When BaIrGa2 (P63/mmc) is calculated with PBEsol, the cell volume is 183.9 Å³ and the number of formula units Z is 2. We ran HSE06+D3(BJ) on monoclinic Hf1 Nb2 Se8 Ti1 (C2/m) and found that its cell volume is 498.8 Å³ and its number of formula units Z is 2. We ran HSE06+D3 on Hg4BeSe5 (I-4) and found that its cell volume is 503.2 Å³, its number of atoms in the cell is 20 and its volume per atom is 25.16 Å³. We ran PBEsol on TaV4Pd (Cmmm) and found that its cell volume is 168.5 Å³ and its number of atoms in the cell is 12. We ran TPSS on SnGe (F-43m) and found that its cell volume is 236.8 Å³, its number of atoms in the cell is 8 and its volume per atom is 29.60 Å³. We ran revPBE on tetragonal Ga2 S2 Te1 (I4_1md) and found that its cell volume (20 atoms) is 564.7 Å³. When CaMg14ZnO16 (Pmmm) is calculated with r2SCAN, the cell volume is 308.8 Å³ and the number of atoms in the cell is 32. When tetragonal As1 Hf2 Sb1 Ti2 (I4mm) is calculated with r2SCAN, the cell volume (12 atoms) is 224.2 Å³. When TiMoN (P4/nmm) is calculated with LDA, the cell volume (Z = 2) is 68.05 Å³ and the volume per atom is 11.34 Å³. We ran r2SCAN on hexagonal diyttrium dioxide sulfide (P6_3/mmc) and found that its cell volume is 165.1 Å³ and its number of formula units Z is 2. When orthorhombic strontium tin oxide (Imma) is calculated with PET-MAD-S 1.6 (machine-learned potential), the cell volume is 265.4 Å³, the number of formula units Z is 4 and the volume per atom is 13.27 Å³. We ran PBEsol on monoclinic As1 Ga3 In1 Sb3 (Cm) and found that its cell volume is 363.7 Å³ and its number of atoms in the cell is 16. We ran r2SCAN+SOC on trigonal Ag1 Zn1 (P-3m1) and found that its cell volume (Z = 2) is 63.05 Å³. We ran r2SCAN on orthorhombic Ge2 La3 N11 Si2 Ti2 (Pba2) and found that its cell volume (Z = 2) is 560.4 Å³. When KRuO3 (P21/m) is calculated with r2SCAN, the cell volume (Z = 2) is 142.1 Å³ and the volume per atom is 14.21 Å³. We ran r2SCAN on orthorhombic strontium metaplumbate and found that its cell volume (Z = 4) is 296.6 Å³. When orthorhombic Cd1 Pb1 Se3 Sn2 Te1 (Pmmm) is calculated with MS-PBEl, the cell volume is 223.7 Å³, the number of atoms in the cell is 8 and the volume per atom is 27.96 Å³. When GaNbO4 (C2/m) is calculated with PET-OMAD-S (machine-learned potential), the cell volume is 299.4 Å³ and the number of atoms in the cell is 24. We ran PET-OMAD-S (machine-learned potential) on trigonal Bi4 Mg5 Sr1 (P-3m1) and found that its cell volume is 294.2 Å³ and its number of formula units Z is 1. We ran PBE+D3(BJ) on zincblende zinc monosulfide (F-43m) and found that its cell volume (8 atoms) is 156.5 Å³. We ran PBEsol on cubic Cu1 Mg1 (Pm-3m) and found that its cell volume is 29.93 Å³ and its number of atoms in the cell is 2. When rhombohedral Al1 Mg2 Mn3 Se8 (R-3m) is calculated with PBEsol, the cell volume (hexagonal axes) is 919.1 Å³, the number of formula units Z is 3 and the volume per atom is 21.88 Å³. We ran PBE+D3(BJ) on rhombohedral Ag1 Au1 I2 O8 (R3m) and found that its cell volume (hexagonal axes) is 1140 Å³ and its number of formula units Z is 3. When delta-WN (P-6m2) is calculated with PET-OMat-S (machine-learned potential), the cell volume (2 atoms) is 20.73 Å³.